Simulation summary

r2SCAN predicts that Pb$_3$CoLa$_5$ [P6$_3$/mcm, hexagonal] has an energy above hull of 81 meV/atom, a cohesive energy of 4.24 eV/atom, a states at Fermi level of 0.47 per eV per atom, an unenhanced Sommerfeld coefficient of 10.08 mJ/(mol K²), a density of 7.88 g/cm³ and a formation energy with spin-orbit coupling of -0.621 eV/atom.
r2SCAN gives In$_6$YCa [P4/mmm, tetragonal] an energy above hull of 20 meV/atom, a cohesive energy of 3.04 eV/atom, a states at Fermi level of 0.49 per eV per atom, an unenhanced Sommerfeld coefficient of 9.36 mJ/(mol K²) and a density of 6.79 g/cm³.
r2SCAN+rVV10 predicts that C$_4$H$_8$Li$_2$O$_8$ [P-1, triclinic] has a vibrational entropy (50 K) of 18 J/(mol K), a vibrational entropy (100 K) of 62 J/(mol K), a vibrational entropy (200 K) of 154 J/(mol K), a vibrational entropy (298 K) of 240 J/(mol K), a vibrational entropy (600 K) of 455 J/(mol K) and a vibrational entropy (1000 K) of 664 J/(mol K).
When HfC (Fm-3m) is measured, the heat capacity is 34.4 J/(mol K) (298.15 K). r2SCAN predicts that rock-salt HfC has an isochoric heat capacity (50 K) of 6.4 J/(mol K), an isochoric heat capacity (100 K) of 17.0 J/(mol K), an isochoric heat capacity (200 K) of 29.8 J/(mol K), an isochoric heat capacity (298 K) of 37.6 J/(mol K), an isochoric heat capacity (600 K) of 46.0 J/(mol K) and an isochoric heat capacity (1000 K) of 48.4 J/(mol K).
PBEsol+DMFT predicts that the (100) surface of NbO2 [P-1] (8.3 Å film) has an electronic heat capacity coefficient γ of 3.324 mJ/(mol K²).
r2SCAN gives TaHf$_5$C$_4$ [C2/m, monoclinic] an energy above hull of 102 meV/atom, a cohesive energy of 7.84 eV/atom, a states at Fermi level of 0.50 per eV per atom, an unenhanced Sommerfeld coefficient of 11.9 mJ/(mol K²), a density of 12.9 g/cm³ and a formation energy with spin-orbit coupling of -0.819 eV/atom.
r2SCAN gives ordered MgIn$_{1.75}$Ga$_{0.25}$ [P-1, triclinic] an energy above hull of 48 meV/atom, a cohesive energy of 2.27 eV/atom, a states at Fermi level of 0.37 per eV per atom, an unenhanced Sommerfeld coefficient of 2.64 mJ/(mol K²) and a density of 5.79 g/cm³.
r2SCAN+rVV10 gives La$_2$CaTe$_4$ [I-42d, tetragonal] a vibrational entropy (50 K) of 52.5 J/(mol K), a vibrational entropy (100 K) of 136.5 J/(mol K), a vibrational entropy (200 K) of 245.7 J/(mol K), a vibrational entropy (298 K) of 313.6 J/(mol K), a vibrational entropy (600 K) of 434.0 J/(mol K) and a vibrational entropy (1000 K) of 522.9 J/(mol K).